Compound	Symmetry	Method	Result
UCo₂	Fd-3m	r²SCAN	E_f -0.08 eV per atom
BaCaGa4	Immm	r²SCAN	bulk resistivity times mean free path along the axis where the product is largest 41.8 ×10⁻¹⁶ Ω m²